Computed values

DFT (r2SCAN) run on Pd2Cd5Au in Cmmm finished: mean separation ⟨d⟩ between cadmium and its 12 closest neighbors = 2.956 Å